Calculated properties

[r2SCAN] BaAgO4 (space group P-1): cell volume V = 189.7 Å³, number of formula units Z = 2
[r²SCAN+SOC] Mg3CdSeTe3 (space group Amm2, orthorhombic): volume of the unit cell = 516.6 Å³, number of formula units Z = 2, volume per atom = 32.28 Å³
[r²SCAN+rVV10] Au2ZnSiS4 (space group Pmn21): cell volume = 327.0 Å³, number of formula units Z = 2
[r²SCAN+U] CdZnV4O8 (space group I-4): volume of the conventional unit cell (28 atoms) = 314.4 Å³
[PET-OMat-S (machine-learned potential)] Al3NPAs (space group Imm2): unit-cell volume (Z = 2) = 209.4 Å³
[PET-MAD-S 1.6+D3(BJ) (machine-learned potential)] scandium tantalate (space group P2_1/c, monoclinic): cell volume V = 141.4 Å³, number of formula units Z = 2
[PBE] MnMgOSe (space group Pm, monoclinic): unit cell volume (Z = 1) = 61.57 Å³
[r2SCAN] Ni4VY (space group F-43m, cubic) (remark: not the ground state): unit-cell volume (Z = 4) = 328.7 Å³, volume per atom = 13.70 Å³
[r2SCAN] Ba2Li2PAs (space group P-6m2, hexagonal): cell volume V = 158.7 Å³, number of atoms in the cell = 6, volume per atom = 26.45 Å³
[rev-vdW-DF2] BNH5F (space group Cmc21) (remark: doubtful: two programs disagree under rev-vdW-DF2): unit cell volume = 256.4 Å³, number of atoms in the cell = 32
[r²SCAN+rVV10] orthorhombic lithium borohydride: unit cell volume (Z = 4) = 199.4 Å³
[r2SCAN] GaCoIr2 (space group P4/mmm, tetragonal): conventional cell volume (4 atoms) = 53.60 Å³